DFT results

When SnPt9Y2 in P4/mmm, tetragonal is calculated with r²SCAN, the nearest neighbours (Pt–Pt) is 2.83 Å, the nearest neighbours (Pt–Sn) is 2.83 Å and the nearest neighbours (Y–Pt) is 2.88 Å.
When CdMg2K3H9 in P-3m1, trigonal is calculated with r²SCAN, the nearest neighbours (Mg–H) is 1.99 Å, the nearest neighbours (Cd–H) is 2.05 Å and the nearest neighbours (K–H) is 2.84 Å.
When SnSiP3 in Pnma, orthorhombic is calculated with r²SCAN, the nearest neighbours (P–P) is 2.17 Å, the nearest neighbours (Si–P) is 2.26 Å and the nearest neighbours (Sn–P) is 2.75 Å.
When Sn6Fe4La in I-42m, tetragonal is calculated with r²SCAN, the nearest neighbours (Fe–Fe) is 2.41 Å, the nearest neighbours (Fe–Sn) is 2.60 Å and the nearest neighbours (La–Sn) is 3.36 Å.
We ran r²SCAN on AlNbMn2 in Fm-3m, cubic and found that its nearest neighbours (Mn–Al) is 2.69 Å and its nearest neighbours (Mn–Nb) is 2.69 Å.
We ran r²SCAN on Cu2BS3 in Cmc21, orthorhombic and found that its nearest neighbours (B–S) is 1.91 Å and its nearest neighbours (Cu–S) is 2.23 Å.
We ran r²SCAN on TaYEu2O6 in P21/c, monoclinic and found that its nearest neighbours (Ta–O) is 2.00 Å, its nearest neighbours (Y–O) is 2.24 Å and its nearest neighbours (Eu–O) is 2.46 Å.
When Bi4Ru in P4/nbm, tetragonal is calculated with r²SCAN+rVV10, the nearest neighbours (Ru–Bi) is 2.87 Å.
We ran r²SCAN on BaCu3GaS4 in P3221 and found that its nearest neighbours (Ga–S) is 2.29 Å, its nearest neighbours (Cu–S) is 2.33 Å and its nearest neighbours (Ba–S) is 3.20 Å.
When GaCsSiO4 in P63, hexagonal is calculated with r²SCAN, the nearest neighbours (Si–O) is 1.62 Å, the nearest neighbours (Ga–O) is 1.82 Å and the nearest neighbours (Cs–O) is 3.15 Å.
We ran r²SCAN+U on CrNaAs2O7 in C2, monoclinic and found that its nearest neighbours (As–O) is 1.66 Å, its nearest neighbours (Cr–O) is 1.98 Å and its nearest neighbours (Na–O) is 2.20 Å.
When Li3LuB2O6 in P21/c, monoclinic is calculated with r²SCAN, the nearest neighbours (B–O) is 1.37 Å, the nearest neighbours (Li–O) is 1.89 Å and the nearest neighbours (Lu–O) is 2.20 Å.
When Rb2ZnSi3O8 in P1 is calculated with r²SCAN, the nearest neighbours (Si–O) is 1.58 Å, the nearest neighbours (Zn–O) is 1.93 Å and the nearest neighbours (Rb–O) is 2.74 Å.
When 1T-hafnium ditelluride in P-3m1, trigonal is calculated with r²SCAN+rVV10, the nearest neighbours (Hf–Te) is 2.88 Å.
When Rb2HfBrCl5 in I4mm is calculated with r²SCAN+rVV10, the nearest neighbours (Hf–Cl) is 2.45 Å, the nearest neighbours (Hf–Br) is 2.62 Å and the nearest neighbours (Rb–Br) is 3.57 Å.
When MgGa14Sn in Amm2 is calculated with r²SCAN, the nearest neighbours (Ga–Ga) is 2.64 Å, the nearest neighbours (Ga–Sn) is 2.77 Å and the nearest neighbours (Mg–Ga) is 2.97 Å.
When CH5N5O in Fdd2, orthorhombic is calculated with r²SCAN+rVV10, the nearest neighbours (H–N) is 1.03 Å, the nearest neighbours (C–O) is 1.26 Å and the nearest neighbours (N–N) is 1.29 Å.
When Ru2MgP2 in I4/mmm, tetragonal is calculated with r²SCAN, the nearest neighbours (P–P) is 2.25 Å, the nearest neighbours (Ru–P) is 2.32 Å and the nearest neighbours (Mg–Ru) is 3.03 Å.
When Zr2W4Zn3C3 in C2/c is calculated with r²SCAN, the nearest neighbours (W–C) is 2.06 Å, the nearest neighbours (Zr–C) is 2.33 Å and the nearest neighbours (Zn–Zn) is 2.67 Å.
We ran r²SCAN on MoZrO5 in C2/c, monoclinic and found that its nearest neighbours (Mo–O) is 1.76 Å and its nearest neighbours (Zr–O) is 1.99 Å.
When In3RhLa in Pnma, orthorhombic is calculated with r²SCAN, the nearest neighbours (Rh–In) is 2.66 Å and the nearest neighbours (La–In) is 3.30 Å.
When K2PtBr6 in C2/m is calculated with r²SCAN+rVV10, the nearest neighbours (Pt–Br) is 2.48 Å and the nearest neighbours (K–Br) is 3.32 Å.
When Zn3Cr4Ti2C3 in C2/c, monoclinic is calculated with r²SCAN, the nearest neighbours (Cr–C) is 1.96 Å, the nearest neighbours (Ti–C) is 2.10 Å and the nearest neighbours (Zn–Zn) is 2.57 Å.
We ran r²SCAN on CaMg5Zn2 in Immm and found that its nearest neighbours (Mg–Zn) is 2.77 Å and its nearest neighbours (Ca–Zn) is 3.21 Å.